[r2SCAN, intrinsic part, bands filled at 300 K] PaGeTe (P4/nmm): spin Hall conductivity σSH from the r2SCAN meta-GGA = -389 ħ/e S/cm, SHC for spin along the spin-current direction (r2SCAN) = 61 ħ/e S/cm